Q: What does DFT (r2SCAN) give for ZnS2O7 in P-1, No. 2?
A: The conduction-band density-of-states effective mass is 0.56 m_0, the effective DOS N_c (T = 300 K) is 1e+19 per cm³, the spacing of the two lowest CBs is 1.53 eV, the m_h* is 5.3 m_0, the effective hole mass for density of states calculations is 7.0 m_0 and the effective DOS N_v (T = 300 K) is 4.7e+20 per cm³.

Q: What does DFT (r2SCAN) give for KSn2(AsO4)3 in R-3c, No. 167?
A: The conduction-band density-of-states effective mass is 0.35 m_0, the effective DOS N_c (T = 300 K) is 5.1e+18 per cm³, the spacing of the two lowest CBs is 1.86 eV, the m_h* is 3.3 m_0, the effective hole mass for density of states calculations is 3.3 m_0 and the effective DOS N_v (T = 300 K) is 1.5e+20 per cm³.

Task: estimate the r2SCAN+rVV10 result for Cs2Na2USe4 in C2/m.
Answer: conduction-band density-of-states effective mass 11 m_0, effective DOS N_c (T = 300 K) 9.2e+20 per cm³, energy separation to the next conduction band of the same spin 0.10 eV, effective hole mass for density of states calculations 15 m_0, effective DOS N_v (T = 300 K) 1.4e+21 per cm³ and spacing between the uppermost valence band and the next one of like spin 0.00 eV

Task: estimate the DFT (r2SCAN) result for LiBeBO3 in P-1, No. 2.
Answer: conduction-band density-of-states effective mass 0.66 m_0, effective DOS N_c (T = 300 K) 1.4e+19 per cm³, spacing of the two lowest CBs 0.60 eV, m_h* 5.4 m_0, effective hole mass for density of states calculations 12 m_0 and effective DOS N_v (T = 300 K) 9.8e+20 per cm³

Task: estimate the DFT (r2SCAN) result for TaFeRuAl in F-43m, No. 216.
Answer: conduction-band density-of-states effective mass 0.68 m_0, effective DOS N_c (T = 300 K) 1.4e+19 per cm³, spacing of the two lowest CBs 0.06 eV, m_h* 0.50 m_0, effective hole mass for density of states calculations 1.0 m_0 and effective DOS N_v (T = 300 K) 2.6e+19 per cm³

Q: What does r2SCAN+U give for BiMnGeO5 in C2/c?
A: The conduction-band density-of-states effective mass is 3.7 m_0, the effective DOS N_c (T = 300 K) is 1.8e+20 per cm³, the energy separation to the next conduction band of the same spin is 1.11 eV, the m_h* is 7.3 m_0, the effective hole mass for density of states calculations is 5.9 m_0 and the effective DOS N_v (T = 300 K) is 3.6e+20 per cm³.

Task: estimate the r2SCAN+rVV10 result for C10H17N3O6 in P-1.
Answer: conduction-band density-of-states effective mass 7.5 m_0, effective DOS N_c (T = 300 K) 5.2e+20 per cm³, spacing of the two lowest CBs 0.03 eV, m_h* 5.1 m_0, effective hole mass for density of states calculations 7.5 m_0 and effective DOS N_v (T = 300 K) 5.2e+20 per cm³

Q: What does DFT (r2SCAN) give for CaZnH4 in Cmcm, No. 63?
A: The conduction-band density-of-states effective mass is 0.95 m_0, the effective DOS N_c (T = 300 K) is 2.3e+19 per cm³, the spacing of the two lowest CBs is 0.25 eV, the m_h* is 0.80 m_0, the effective hole mass for density of states calculations is 0.98 m_0 and the effective DOS N_v (T = 300 K) is 2.4e+19 per cm³.

Q: What does DFT (r2SCAN) give for Ta9O21(PO4) in I-4?
A: The conduction-band density-of-states effective mass is 2.8 m_0, the effective DOS N_c (T = 300 K) is 1.2e+20 per cm³, the spacing of the two lowest CBs is 0.00 eV, the m_h* is 4.6 m_0, the effective hole mass for density of states calculations is 4.7 m_0 and the effective DOS N_v (T = 300 K) is 2.6e+20 per cm³.

Q: What does DFT (r2SCAN) give for K2CeTe3O12 in R-3m?
A: The conduction-band density-of-states effective mass is 1.7 m_0, the effective DOS N_c (T = 300 K) is 5.5e+19 per cm³, the spacing of the two lowest CBs is 0.15 eV, the m_h* is 2.3 m_0, the effective hole mass for density of states calculations is 6.3 m_0 and the effective DOS N_v (T = 300 K) is 4e+20 per cm³.

Q: What does r2SCAN+U give for CdNi2TeO6 in R3, No. 146?
A: The conduction-band density-of-states effective mass is 0.32 m_0, the effective DOS N_c (T = 300 K) is 4.5e+18 per cm³, the energy separation to the next conduction band of the same spin is 1.97 eV, the energy of the opposite-spin conduction band minimum above the CBM is 0.00 eV, the m_h* is 5.9 m_0 and the effective hole mass for density of states calculations is 9.4 m_0.

Q: What does DFT (r2SCAN) give for La3GaOS5 in Pnma, No. 62?
A: The conduction-band density-of-states effective mass is 0.60 m_0, the effective DOS N_c (T = 300 K) is 1.2e+19 per cm³, the spacing of the two lowest CBs is 0.00 eV, the m_h* is 0.79 m_0, the effective hole mass for density of states calculations is 0.96 m_0 and the effective DOS N_v (T = 300 K) is 2.4e+19 per cm³.

Q: What does DFT (r2SCAN) give for Bi2PdO4 in P4/ncc?
A: The conduction-band density-of-states effective mass is 1.1 m_0, the effective DOS N_c (T = 300 K) is 3e+19 per cm³, the spacing of the two lowest CBs is 0.00 eV, the m_h* is 1.1 m_0, the effective hole mass for density of states calculations is 7.2 m_0 and the effective DOS N_v (T = 300 K) is 4.8e+20 per cm³.

Task: estimate the r2SCAN+rVV10 result for NpICl3 in P2_1/m, No. 11.
Answer: conduction-band density-of-states effective mass 10 m_0, effective DOS N_c (T = 300 K) 8.4e+20 per cm³, energy separation to the next conduction band of the same spin 0.05 eV, m_h* 3.3 m_0, effective hole mass for density of states calculations 3.3 m_0 and effective DOS N_v (T = 300 K) 1.5e+20 per cm³

Task: estimate the DFT (r2SCAN) result for KLaSiO4 in Pnma, No. 62.
Answer: conduction-band density-of-states effective mass 6.5 m_0, effective DOS N_c (T = 300 K) 4.2e+20 per cm³, spacing of the two lowest CBs 0.00 eV, m_h* 2.5 m_0, effective hole mass for density of states calculations 4.2 m_0 and effective DOS N_v (T = 300 K) 2.1e+20 per cm³

Task: estimate the r2SCAN+rVV10 result for Rb2MnTe2 in Ibam, No. 72.
Answer: conduction-band density-of-states effective mass 3.0 m_0, effective DOS N_c (T = 300 K) 1.3e+20 per cm³, energy separation to the next conduction band of the same spin 0.01 eV, m_h* 5.8 m_0, effective hole mass for density of states calculations 8.2 m_0 and effective DOS N_v (T = 300 K) 5.9e+20 per cm³